We ran r2SCAN+rVV10 on amorphous Ta60Si40 oxide (remark: a learned potential made the glass) and found that its density ρ is 5.460 g/cc, its elastic modulus (E) is 85.711 GPa, its mean coordination of the cations is 4.889, its average bond distance is 1.834 Å and its formation energy relative to the pure elements is -2.990 eV/atom.
We ran r2SCAN+U on Ba2CuWO6 (I4/mmm, no. 139) (remark: with a line 95% as strong at 584 cm⁻¹) and found that its frequency of the most intense IR-active mode is 292 cm-1.